Calculated properties

Calculations on ClF5TcTl2 (I4mm, tetragonal) with r2SCAN shifted to the HSE06 gap yield a n∞ of 1.80, a high-frequency dielectric constant of 3.24, a refractive index at 589 nm of 1.83, an optical birefringence (λ → ∞) of 0.026, an optical birefringence at 589 nm of 0.031 and an Abbe coefficient of 34.

Calculations on Bi2FNbO5 (Pca2_1, orthorhombic) with DFT-r2SCAN (remark: without LO-TO splitting) yield an ω_max(Γ) of 899 cm⁻¹.

Calculations on a neutral Hf vacancy defect (site 1 of 2) in C2CuGaHf4 (P-6m2, hexagonal) (32-atom supercell, elemental reference states) with DFT-r2SCAN yield a formation energy of 5.31 eV.

With DFT-r2SCAN, we obtain for the (100) surface of NbCoRuZn (F-43m) (ending in NbZn over CoRu) a WF of 3.75 eV.

Calculations on the (20-1) face of InS3Sb (P2_1/m, monoclinic) with r2SCAN+rVV10 yield an E_surf of 0.38 J m⁻².

Calculations on NbWAl6 (C2/m) with DFT-PBEsol yield a heat of formation of -0.26 eV per atom.

Calculations on the (120) face of CaGeO3 perovskite (Pnma, orthorhombic) (top layer O, then O and Ca2Ge2O2, from the bulk band edges) with DFT-r2SCAN yield a CBM depth below vacuum of 4.32 eV.

With r2SCAN with HSE06 band edges, we obtain for a Sn vacancy defect in tetragonal O3SnSr (I4/mcm, tetragonal) a number of unpaired electrons in the +3 charge state of 1, a number of unpaired electrons in the +2 charge state of 0.00, a number of unpaired electrons in the +1 charge state of 1, a number of unpaired electrons in the 0 charge state of 0.00 and a number of unpaired electrons in the -1 charge state of 1.

Calculations on Bi2GaSr (P4/mmm, tetragonal) with r2SCAN+rVV10 yield a cell volume per atom of 29.1 A^3/atom.

With r2SCAN with HSE06 band edges, we obtain for Mg on Er's site in Er2HfS5 (Pnma) (in the growth that favours it most) (remark: further charges may be stable) a formation energy with the Fermi level at midgap of 0.77 eV.

With DFT-HSE06, we obtain for BaF6LiV (C2, monoclinic) a theoretical band gap Eg of 3.73 eV.

Calculations on a B-on-Si substitution next to C on the Si site in 4H-CSi with DFT-r2SCAN yield a lowest calculated energy vs. the NN pair (charge -1, separation 4.36 Å) of -0.05 eV.